At the DFT-r2SCAN level, BeHg$_2$Te$_3$ (space group Cmc2$_1$, no. 36) shows a cell volume of 729.6 Å³ and a number of formula units Z of 4. According to BEEF-vdW, AlSBr (space group C2/m, no. 12) has a cell volume of 360.9 Å³ and a number of atoms in the cell of 12. At the DFT-PBEsol level, In$_6$TeSe$_3$S$_4$ (space group P1, no. 1) shows a cell volume of 335.5 Å³ and a number of formula units Z of 1. At the DFT-r2SCAN level, HfTi$_5$N$_6$ (space group P4/mmm, no. 123) shows a cell volume (Z = 1) of 119.1 Å³ and a volume per atom of 9.926 Å³. According to PET-OMat-S (machine-learned potential), PtRhB2 (space group F222) has a cell volume (16 atoms) of 216.0 Å³. According to DFT-r2SCAN, RuNi$_2$Si$_4$ (space group R$\bar{3}$m, no. 166) has a cell volume (hexagonal axes) of 279.4 Å³, a number of atoms in the cell of 21 and a volume per atom of 13.30 Å³. At the DFT-PBEsol level, Hf$_4$AuMgAl$_6$ (space group C2/m, no. 12) shows a cell volume (24 atoms) of 416.7 Å³. At the DFT-PBEsol level, TiPt$_5$Si (space group P4/mmm, no. 123) shows a cell volume (7 atoms) of 105.1 Å³. According to DFT-PBE, Ba$_3$Gd$_2$Lu$_2$O$_9$ (space group R3, no. 146) has a cell volume (hexagonal axes, 48 atoms) of 829.0 Å³. At the r2SCAN+U level, CaNiMoO$_6$ (space group P$\bar{1}$, no. 2) shows a cell volume (Z = 8) of 897.8 Å³. At the PET-MAD-S 1.6 (machine-learned potential) level, Y$_2$ScIn$_3$N$_6$ (space group Pm, no. 6) shows a cell volume of 183.5 Å³ and a number of atoms in the cell of 12. According to SevenNet-0 (machine-learned potential), HfZrPt$_6$B (space group P4mm, no. 99) has a cell volume of 142.0 Å³ and a number of atoms in the cell of 9.